First-principles data

According to DFT-r2SCAN, Ba<sub>3</sub>Ir<sub>4</sub>Zn<sub>4</sub> (I-43m) has an E<sub>hull</sub> of 36 meV/atom, a cohesive energy per atom of 4.02 eV per atom, an electronic DOS g(E<sub>F</sub>) of 0.05 per eV per atom, an unenhanced Sommerfeld coefficient γ of 1.2 mJ/(mol K²), a D<sub>calc</sub> of 9.71 g/cc and a spin-orbit-corrected formation energy per atom of -0.327 eV per atom.
At the DFT-r2SCAN level, NbMnPt<sub>6</sub> (P4/mmm) shows an E<sub>hull</sub> of 0.0 meV/atom, a cohesive energy per atom of 6.12 eV per atom, an electronic DOS g(E<sub>F</sub>) of 0.48 per eV per atom, an unenhanced Sommerfeld coefficient γ of 9.12 mJ/(mol K²), a D<sub>calc</sub> of 17.83 g/cc and a spin-orbit-corrected formation energy per atom of -0.628 eV per atom.
According to PBEsol+DMFT, MgLaNi<sub>2</sub>Sb<sub>2</sub> (P-3m1) has a Sommerfeld coefficient of 8.112 mJ/(mol K²).
At the DFT-r2SCAN level, DyNiSn (P-62m) (remark: 4f levels left out) shows an E<sub>hull</sub> of 11 meV/atom, an electronic DOS g(E<sub>F</sub>) of 0.35 per eV per atom, an unenhanced Sommerfeld coefficient γ of 2.43 mJ/(mol K²), a D<sub>calc</sub> of 9.58 g/cc and a spin-orbit-corrected formation energy per atom of -0.702 eV per atom.
According to DFT-r2SCAN, Ba<sub>3</sub>Pt<sub>2</sub>O<sub>9</sub> (R-3c) has a C<sub>V</sub>,m at 50 K of 77 J/(mol K), a C<sub>V</sub>,m at 100 K of 151 J/(mol K), a C<sub>V</sub>,m at 200 K of 242 J/(mol K), a C<sub>V</sub>,m at 298 K of 287 J/(mol K), a C<sub>V</sub>,m at 600 K of 330 J/(mol K) and a C<sub>V</sub>,m at 1000 K of 342 J/(mol K).
At the DFT-r2SCAN level, EuFe<sub>2</sub>B<sub>6</sub> (Immm) shows an E<sub>hull</sub> of 56 meV/atom, a cohesive energy per atom of 5.79 eV per atom, an electronic DOS g(E<sub>F</sub>) of 0.25 per eV per atom, an unenhanced Sommerfeld coefficient γ of 5.40 mJ/(mol K²) and a D<sub>calc</sub> of 6.68 g/cc.
According to PBEsol+DMFT, IrCo<sub>3</sub> (P-6m2) has a Sommerfeld coefficient of 47.40 mJ/(mol K²).
At the DFT-r2SCAN level, Ni<sub>7</sub>Pt<sub>3</sub> (C2/m) shows an E<sub>hull</sub> of 5 meV/atom, a cohesive energy per atom of 5.05 eV per atom, an electronic DOS g(E<sub>F</sub>) of 1.12 per eV per atom, an unenhanced Sommerfeld coefficient γ of 26.5 mJ/(mol K²), a D<sub>calc</sub> of 13.61 g/cc and a spin-orbit-corrected formation energy per atom of -0.090 eV per atom. In the lab, Pt0.3Ni0.7 (alloy, Fm-3m) shows a formation enthalpy of -7.811 kJ/mol (298 K, solid solution, from solid Pt and Ni).
According to DFT-r2SCAN, FeNiIr<sub>6</sub> (P4/mmm) has an E<sub>hull</sub> of 77 meV/atom, a cohesive energy per atom of 6.50 eV per atom, an electronic DOS g(E<sub>F</sub>) of 0.98 per eV per atom, an unenhanced Sommerfeld coefficient γ of 18.40 mJ/(mol K²), a D<sub>calc</sub> of 19.29 g/cc and a spin-orbit-corrected formation energy per atom of -0.009 eV per atom.
At the PBEsol+DMFT level, CrSi2 (Fddd) (+3% biaxial strain in the (001) plane, other dimensions held) shows a Sommerfeld coefficient of 0.324 mJ/(mol K²).
At the DFT-r2SCAN level, CaLa3Ni14 (R3m) shows an E<sub>hull</sub> of 1 meV/atom, a cohesive energy per atom of 4.62 eV per atom, an electronic DOS g(E<sub>F</sub>) of 0.71 per eV per atom, an unenhanced Sommerfeld coefficient γ of 30.2 mJ/(mol K²) and a D<sub>calc</sub> of 8.14 g/cc.
At the DFT-r2SCAN level, HfNiCu (Cmmm) shows an E<sub>hull</sub> of 63 meV/atom, a cohesive energy per atom of 5.28 eV per atom, an electronic DOS g(E<sub>F</sub>) of 0.34 per eV per atom, an unenhanced Sommerfeld coefficient γ of 2.40 mJ/(mol K²), a D<sub>calc</sub> of 11.61 g/cc and a spin-orbit-corrected formation energy per atom of -0.319 eV per atom.